Simulation summary

r2SCAN with spin–orbit coupling run on Ag2Se (space group P212121), holes (remark: The undoped crystal's own electrons and holes change the coefficient by 10 μV/K or more up to 10²⁰ per cm³ at 300 K, up to 10²⁰ at 600 K and up to 10²¹ at 900 K, and the second set's often at heavier doping and lower temperature too. Those values, of which some even have their sign reversed, hang on the overlap, and on giving electrons and holes the same relaxation time. r2SCAN can close a real gap. HSE06 gives these bands no gap) finished: Seebeck coefficient α for a doping density of 1e+18/cm³ at 900 K = -37 μV/K, Seebeck coefficient α for a doping density of 1e+19/cm³ at 900 K = -31 μV/K, Seebeck coefficient α for a doping density of 1e+20/cm³ at 900 K = 32 μV/K, Seebeck coefficient α for a doping density of 1e+21/cm³ at 900 K = 149 μV/K